Computed values

(1 0 0) tetragonal Ge2Mn2Y surface [I4/mmm], 5.8 Å film by DFT-PBEsol → magnetic moment per atom 0.86 μB/atom
MnCo3Fe2Ni2 [P-4m2] by DFT-PBEsol (remark: not the ground state; doubtful) → magnetic moment per atom 1.37 μB/atom